According to PET-OMat-S (machine-learned potential), trigonal PbTeWO6 (space group #143) has a conventional cell volume (9 atoms) of 145.1 Å³.